Computed values

crystal & symmetry & functional & lightness in the CIE L*a*b* color space & CIE a* & yellowness (b*) & C* (CIELAB color) \\
\hline
CaMg2Pd2As2 & R-3m & DFT-r2SCAN & 67 & 6 & 1 & 6 \\
BaAg$_{5}$In & I$\bar{4}$m2 & DFT-r2SCAN & 84 & 2 & 6 & 6 \\